DFT (PBEsol) predicts that the (010) surface of BeZn3SeTe3 (Cm) (4.1 Å film) has a surface ionization energy of 5.77 eV.
DFT (r2SCAN) predicts that a FNSr₂(210) slab (Fd-3m) (terminated by N (out of Sr₂N₂F₂) over Sr, Sr₂NF₂ (out of Sr₂N₂F₂) and Sr, from the bulk band edges) has a surface ionization energy of 3.01 eV.
r2SCAN+U predicts that the (11-1) surface of Cr(BF4)2 (C2/c) (ending in F over B, from the bulk band edges) has a surface ionization energy of 7.28 eV.
DFT (r2SCAN) predicts that a RuSi₂(001) slab (Cmce) (terminated by Ru over 2 Si, from the bulk band edges) has a surface ionization energy of 4.62 eV.
hybrid DFT (HSE06) gives a Cl₆Cs₂Ta(110) slab (Fm-3m) (terminated by 2 Cl over Cs₂TaCl₂, from the bulk band edges) a surface ionization energy of 5.03 eV.
hybrid DFT (HSE06) gives an AsGe₂P₃Zn₂(11-1) slab (C2) (terminated by ZnGeP₂ over ZnGeAsP, from the bulk band edges) a surface ionization energy of 5.62 eV.
DFT (r2SCAN) predicts that a free-standing 2D crystal of S₂W (ε_biax = +0.5% in plane) has an ionization potential of 5.85 eV.
mTASK predicts that a CdSn₄Te₅(100) slab (I4) (9.8 Å thick) has a surface ionization energy of 3.86 eV.
DFT (PBEsol) gives the (010) surface of MgGa2GeO6 (C2/c) (10.4 Å film) a surface ionization energy of 7.52 eV.
BEEF-vdW predicts that a GeSi(100) slab (Fmmm) (H-terminated 13.7 Å slab) has a surface ionization energy of 4.75 eV.
DFT (r2SCAN) predicts that a CaO(0001) slab (P6₃/mmc) has a surface ionization energy of 4.54 eV.
hybrid DFT (HSE06) gives a Bi₂OS₂(100) slab (C2/m) (terminated by S over Bi, from the bulk band edges) a surface ionization energy of 5.67 eV.
DFT (r2SCAN) predicts that a CdCu₂S₂SiTe₂(110) slab (C2) (terminated by half a layer of Cd over S, from the bulk band edges) has a surface ionization energy of 5.10 eV.
hybrid DFT (HSE06) predicts that a Cu₂GeHgS₃Te(110) slab (Cm) (terminated by half a layer of Hg over S, from the bulk band edges) has a surface ionization energy of 5.61 eV.
DFT (r2SCAN) gives the (102) surface of Be2TeSe (I-42d) a surface ionization energy of 5.83 eV.
DFT (r2SCAN) predicts that the (10-1) surface of LaTa3O9 (P21/m) has a surface ionization energy of 6.99 eV.
DFT (r2SCAN) gives an AgBiO₈W₂(112) slab (I-4) (terminated by O over 2 O, from the bulk band edges) a surface ionization energy of 6.97 eV.
DFT (r2SCAN) predicts that the (101) surface of Hf2NiRuSb2 (I-42d) (ending in Ni over HfSb and Ni, from the bulk band edges) has a surface ionization energy of 4.03 eV.
DFT (r2SCAN) gives the (10-1) surface of Ag2CO3 (P21/m) (ending in 2 O over C, from the bulk band edges) a surface ionization energy of 5.16 eV.
hybrid DFT (HSE06) gives the (010) surface of BaBiO2Cl (Cmcm) (ending in Cl over Ba, from the bulk band edges) a surface ionization energy of 6.52 eV.
HSE06+D3(BJ) gives a free-standing 2D crystal of Se₆VZr₂ (R-3) (1L) a surface ionization energy of 5.74 eV.
DFT (r2SCAN) gives a Mg₆NiO₉Zn₂(10-16) slab (P-3m1) a surface ionization energy of 4.15 eV.
hybrid DFT (HSE06) gives a FeMo₂S₄(20-1) slab (C2/c) (terminated by half a layer of S over Mo, Mo, half a layer of S, half a layer of S, 2 S and 2 S, from the bulk band edges) a surface ionization energy of 5.28 eV.
DFT (r2SCAN) predicts that a GaGeN₃Zn(011) slab (C222₁) has a surface ionization energy of 5.92 eV.